| Compound | Symmetry | Case | Method | Surface ionization potential [eV] |
|---|---|---|---|---|
| SrPdF6 | R-3m, No. 166 | (11-20)-oriented surface, 10.9 Å film | TASK | 8.73 |
| CdZnS2 | I-42d, No. 122 | (110)-oriented surface, top layer S, then CdZn, from the bulk band edges | r²SCAN | 6.28 |
| Al2S3 | I41/amd, No. 141 | (110)-oriented surface, top layer half a plane of Al, then Al3S6, from the bulk band edges | r²SCAN | 6.22 |
| Ba3LaRu2O9 | P63/mmc | (0001) surface, ending in half a plane of La over 3 O, from the bulk band edges | HSE | 2.47 |